First-principles data

With r2SCAN+rVV10, we obtain for Sc4Te5S in C2/m an elastic constant (C46) of -3.0 GPa. Calculations on RbBa2V2F11 in I4/mmm with r2SCAN+U shifted to the HSE06 gap yield a refractive index at 589 nm (across c) of 1.51 and a refractive index at 589 nm (along c) of 1.48. Calculations on Lu2SbTe in P4/mmm with LDA yield a formation energy of -1.15 eV per atom. Calculations on Sc6Co3AsP2 in C2 with r2SCAN yield a volume of 16.7 Å³ per atom. Calculations on BaSc2Y in P4/mmm with PBEsol yield a formation energy of 0.25 eV per atom. With PBEsol, we obtain for GeCrF6 in R-3 a magnetic moment of 0.50 μB per atom. With r2SCAN+rVV10, we obtain for TlOCl (thallium oxychloride) in Pmmn a calculated smallest direct gap of 1.370 eV. Calculations on Li2Cu2IrO6 in C2/m with r2SCAN yield an energy above hull of 60 meV/atom, a cohesive energy of 4.32 eV/atom, a density of 6.31 g/cm³ and a formation energy with spin-orbit coupling of -1.139 eV/atom. Calculations on ScPdCu3Ni in R3m (+1.5% biaxial strain in the (0001) plane, other dimensions held) with MS0 yield a density of states within about 0.2 eV of the Fermi level of 0.430 states/eV per atom. Calculations on a (101) slab of SrCu2(BO3)2 (SCBO) in I-42m (top layer CuO2, then O, from the bulk band edges) with r2SCAN yield a surface ionization energy of 5.19 eV. With PBEsol+DMFT, we obtain for Fe3Co4Ga in P4/mmm a largest lasting moment of a d shell in the paramagnet of 2.453 μB and a largest instantaneous moment of a d shell of 2.704 μB. Calculations on SrCa3Te4 in Cmmm with r2SCAN+rVV10 yield an elastic constant (C44) of 19.3 GPa, an elastic constant (C55) of 40.4 GPa and an elastic constant (C66) of 19.4 GPa. With r2SCAN, we obtain for a (111) slab of DyCu4Ag in F-43m (top layer Dy, then Cu) a work function of 3.09 eV. Calculations on Na3LiPu2O6 in C2/m with r2SCAN+U yield a field gradient Vzz (Li) of 0.054 ×10²¹ V/m², a field gradient's asymmetry (Li) of 0.21, a quadrupole coupling size (Li) of 0.052 MHz and a highest NQR line (Li) of 0.026 MHz. Calculations on In8AsP7 in F-43m with r2SCAN+rVV10 yield a volume of 25.8 Å³ per atom. With r2SCAN, we obtain for Cu2ZnSiTe3S in P1 a volume of 24.2 Å³ per atom. Calculations on HfGa2Al3 in P-4m2 with PET-OMAD-S (machine-learned potential) yield a volume of 17.5 Å³ per atom. With r2SCAN, we obtain for VMnGe in Pnma a field gradient Vzz (V) of -1.31 ×10²¹ V/m², a field gradient's asymmetry (V) of 0.82, a quadrupole coupling size (V) of 1.65 MHz, a highest NQR line (V) of 0.328 MHz, a field gradient Vzz (Mn) of 1.95 ×10²¹ V/m² and a field gradient's asymmetry (Mn) of 0.33. With r2SCAN+rVV10, we obtain for V3S(110) grown on cubic TaN(100) a work of separation of 3.77 J/m², a shortest distance across of 2.01 Å and a contact potential of 0.52 eV. Calculations on Cs2TiGe3O9 in P6_3/m with the Bethe-Salpeter equation (on r2SCAN's bands, from G0W0's gap) yield a calculated photon energy of the first bright exciton (counted from G0W0's gap) of 4.63 eV. With r2SCAN+U, we obtain for MnTiO4 in I-4m2 a mean spins with what they induce (Mn) of 3 μB. With HSE06, we obtain for AlSb in F-43m (+2% uniaxial strain along [110], other dimensions held) a lowest optical phonon at the zone centre (negative if imaginary) of 310.5 cm⁻¹. With r2SCAN, we obtain for Zn2Al7 in P-31m a volume of 15.7 Å³ per atom. With WC, we obtain for NiAgIn4 in P4/nbm (1/1 superlattice) a density of states within about 0.4 eV of the Fermi level of 0.474 states/eV per atom. With r2SCAN, we obtain for Sr2InO3H in I4mm (remark: without LO-TO splitting) a highest zone-center phonon of 1008 cm⁻¹. With r2SCAN, we obtain for Pd2TeSe2 in P21/m a width of hyperbolic range of 0.00 eV and a mean interband ε2 from 800 to 2500 nm of 38. With r2SCAN, we obtain for ScRu2B3 in Cmcm an elastic constant (C44) of 153 GPa, an elastic constant (C55) of 173 GPa and an elastic constant (C66) of 158 GPa. With r2SCAN, we obtain for UCuGa in P63/mmc a magnetic moment of 0.00 μB per atom. Calculations on CsCuCl3 in P6122 with r2SCAN+rVV10 and HSE06 (remark: signs depend on the cell's orientation) yield a piezoelectric strain coefficient (d14) of 2.6 pC/N. Calculations on Hf2PtS5Se in P3m1 (+2% axial strain in the [1-100] direction) with r2SCAN+D3(BJ)-ATM yield a volume of 22.0 Å³ per atom. With r2SCAN, we obtain for Pd3B on AlN(0001) an interface energy of 1.84 J/m². With r2SCAN, we obtain for C on Al's site in amorphous Al3O3N (mean over sites, Fermi level at the valence band's top, against graphite and fcc Al) (remark: the same calculation in HSE06 failed its lab check in oxides; a learned potential made the glass) a formation energy (charge +1) of 4.63 eV, a formation energy (charge 0) of 7.46 eV and a formation energy (charge -1) of 9.22 eV.